Calculated properties

compound, space group, functional, remark, result
WAl5, R-3c, r²SCAN, -, unit cell volume (hexagonal axes) 544.5 Å³; number of formula units Z 6
FeAlO4, P21/c, MACE-MPA-0 (machine-learned potential), not the ground state, unit-cell volume 116.4 Å³; number of formula units Z 2
W3MoRh2, Fmm2, HSE, -, volume of the unit cell (24 atoms) 372.1 Å³; volume per atom 15.50 Å³
In3GaAs3P, P4/mmm, PET-OMat-S (machine-learned potential), -, cell volume V 177.3 Å³; number of formula units Z 1; volume per atom 22.16 Å³
NdMn2Si2, I4/mmm, r²SCAN, -, unit cell volume 177.8 Å³; number of formula units Z 2; volume per atom 17.78 Å³
TiGeF6, R3, r²SCAN, -, "volume of the conventional unit cell (hexagonal axes, Z = 3) 379.0 Å³"
CaCd2As2, P-3m1, GGA-PBE, -, unit cell volume (Z = 1) 124.0 Å³
K2Ag4S3, C2/m, r2SCANh, -, unit cell volume 824.8 Å³; number of atoms in the cell 36; volume per atom 22.91 Å³
Pt3Zn2Sn, P-3m1, PET-OMat-S (machine-learned potential), -, unit-cell volume 97.12 Å³; number of formula units Z 1; volume per atom 16.19 Å³
TlBaOBr, P21/m, rev-vdW-DF2, -, unit cell volume (8 atoms) 222.1 Å³
Mg4AgPt3Sb4, P-43m, GGA-PBEsol, -, conventional cell volume 252.7 Å³; number of atoms in the cell 12
Na3SbS4, P-43m, optB88-vdW, -, unit cell volume 234.0 Å³; number of formula units Z 1; volume per atom 29.25 Å³